Q: What does r²SCAN give for elpasolite Rb2NaAlF6 (Fm-3m)?
A: The specific isochoric heat capacity cv at T = 298 K is 0.637 J/g·K.

Task: estimate the r²SCAN result for Sc₄HfTiIr₆ (C2/m) (ε_biax = +1% in the (100) plane).
Answer: V/N 16.7 Å³/atom

Q: What does r2SCAN+SOC give for NbRuSb half-Heusler?
A: The valence-band spin splitting is 0.00 meV and the SOC-induced conduction-band spin splitting is 0.00 meV.

Q: What does r²SCAN give for the HfH₂/Ge(111) contact?
A: The interfacial energy per unit area (γ_int) is 0.79 J/m2.

Q: What does r2SCAN+rVV10 give for C₁₆H₁₂ClNOS (P-1)?
A: The density-of-states mass of conduction electrons is 9.2 m_0, the electron effective density of states (Nc) at 300 K is 7.1e+20 per cm³, the CB1–CB2 separation is 0.01 eV, the mh* is 5.2 m_0, the hole density-of-states effective mass is 4.5 m_0 and the effective density of states in the valence band at 300 K is 2.4e+20 per cm³.

Task: estimate the r2SCAN+rVV10 with HSE06 band edges result for C at the As position (C_As) in CdSnAsP (I2₁2₁2₁).
Answer: transition level ε(-/0) measured from the VBM 0.03 eV and transition level ε(-/0) measured down from the CBM 0.72 eV

Task: estimate the r²SCAN result for CaCrIrO₆ (P-31c).
Answer: number of electrons in occupied 3d states per Cr atom 3.9, occupied Cr 3d band center relative to the valence band maximum -3.26 eV, number of electrons in occupied 5d states per Ir atom 6.1, occupied Ir 5d band center relative to the valence band maximum -4.95 eV, number of electrons in occupied 2p states per O atom 4.9 and occupied O 2p band center relative to the valence band maximum -3.67 eV

Task: estimate the r2SCAN shifted to the HSE06 gap result for Sr₂RuO₅ (Pnma).
Answer: refractive index along the a axis at 589 nm 1.57, nb(589 nm) 2.55 and refractive index along the c axis at 589 nm 1.46

Task: estimate the PET-OMAD-S (machine-learned potential) result for Au at the Pb position (Au_Pb) (site 2 of 2) in Pb₃Sn₂HgSe₆ (P-1) (1 of 9 replaced).
Answer: substitutional energy 1.43 eV

Task: estimate the r²SCAN result for TiFeSn (Pnma).
Answer: bandgap calculated with spin–orbit coupling (SOC) 0.00 eV

Q: What does r2SCAN+rVV10 with HSE06 band edges give for La at the Ca position (La_Ca) in CaAl₂Te₄ (P4/nbm) (in the growth environment that most promotes this defect) (remark: further charges may be stable)?
A: The E_form (EF at midgap) is -0.23 eV.

Q: What does r²SCAN give for Ta2NbRh9 (P4/mmm)?
A: The reflectance at a wavelength of 450 nm is 63 %, the reflectance at a wavelength of 550 nm is 62 %, the reflectance at a wavelength of 633 nm is 63 % and the reflectance at a wavelength of 650 nm is 62 %.

Task: estimate the r2SCAN+rVV10 result for Cs₂MgCdBi₂ (P-4m2).
Answer: V/N 37.6 Å³/atom

Q: What does r2SCAN+rVV10 give for Tl₃Pu₂HfS₆ (C2/m)?
A: The magnetisation μ0M is 0.42 T and the spin polarization P at the Fermi energy is 100 %.

Task: estimate the HSE result for CsRb₄P₄ (C2/m).
Answer: theoretical E_gap 0.51 eV

Task: estimate the r2SCAN+rVV10 result for Cs2Tm2US6 (C2/m).
Answer: formation energy per atom -2.08 eV/atom

Task: estimate the GGA-PBEsol result for Mg₆IrPd₂ (P-3m1) (remark: without LO-TO splitting).
Answer: highest-frequency Γ mode without LO–TO splitting 322 cm^-1

Q: What does r²SCAN give for Ba₂Au₂SnP (P-6m2)?
A: The average interband dielectric loss factor ε″ over the 800–2500 nm band is 11.

Task: estimate the r²SCAN result for non-crystalline Co₄Zr (remark: a learned potential made the glass).
Answer: mass density 8.307 g/cc and energy of formation -0.030 eV/atom

Q: What does HSE06+D3 give for Tl₂Hg₃S₄ (C2/c)?
A: The theoretical direct band gap is 2.36 eV.

Q: What does r2SCAN+U give for orthorhombic LaFeO3 (Pnma) (at 600 K)?
A: The 50% thermal conductivity accumulation frequency at 100 nm grain size is 66 cm^-1 and the 90% thermal conductivity accumulation frequency at 100 nm grain size is 343 cm^-1.

Q: What does r²SCAN give for GdMn₂Ge₂ (I4/mmm)?
A: The ωp is 2.32 eV, the r.m.s. Fermi speed is 2.75 ×10⁵ m/s, the ρλ is 26.7 ×10⁻¹⁶ Ω m², the lowest free-carrier plasma energy is 2.05 eV, the largest principal value of ωp is 2.45 eV and the product of bulk resistivity and mean free path (ρ0λ) along the optimal axis is 23.5 ×10⁻¹⁶ Ω m².

Task: estimate the r²SCAN result for BaBe(AsO₄)F (Cc).
Answer: electronic band gap at the r2SCAN level without SOC 5.46 eV

Q: What does r²SCAN give for Cs2AlHF4 (P4/mmm)?
A: The bulk modulus is 26 GPa.